{"compound": "tetragonal copper silver indium sulfide CuAgIn2S4", "space_group": "I-4", "method": "WC", "volume of the conventional unit cell (Z = 2) [Å³]": 356.8}
{"compound": "triclinic titanium oxide Ti4O7", "space_group": "P-1", "method": "vdW-DF3-opt2", "cell volume V (22 atoms) [Å³]": 231.2}